VTaMnGe [F-43m], on the lattice of VCrMnGe by PBEsol+DMFT → coefficient of the T-linear term in the electronic heat capacity 13.236 mJ/(mol K²)
orthorhombic Sc5AgIn6 [Immm, orthorhombic] by r²SCAN → E_hull 42 meV atom⁻¹, cohesive energy (E_coh) 3.57 eV per atom, DOS at EF 0.52 per eV per atom, Sommerfeld parameter γ from the bare DOS at EF 14.8 mJ/(mol K²), calculated density 6.43 g/cm3
V2S3 [R-3c], (10-11) surface, 9.3 Å film by PBEsol+DMFT → coefficient of the T-linear term in the electronic heat capacity 23.680 mJ/(mol K²)
monoclinic YScAl3Si2 [Cm, monoclinic] by r²SCAN → E_hull 17 meV atom⁻¹, cohesive energy (E_coh) 4.58 eV per atom, DOS at EF 0.29 per eV per atom, Sommerfeld parameter γ from the bare DOS at EF 4.69 mJ/(mol K²), calculated density 3.57 g/cm3